formula, symmetry, system, method, result
rhombohedral MgTi2VO6, R3, -, r²SCAN+U shifted to the HSE06 gap, refractive index at 589 nm (across c) 2.22; refractive index at 589 nm (along c) 2.81
tetragonal Nb2Sn, I4/mmm, "(001) surface, 18.1 Å slab", r2SCAN, mean distance to the nearest neighbour 2.867 Å; distance between the film's outermost nuclei 16.23 Å; shortest distance between two atoms 2.805 Å